MoGe2 (Pnma) by r2SCAN → heat capacity at 50 K and constant volume 11.4 J/(mol K), heat capacity at 100 K and constant volume 39.3 J/(mol K), heat capacity at 200 K and constant volume 62.4 J/(mol K), heat capacity at 298 K and constant volume 68.7 J/(mol K), heat capacity at 600 K and constant volume 73.2 J/(mol K), heat capacity at 1000 K and constant volume 74.4 J/(mol K)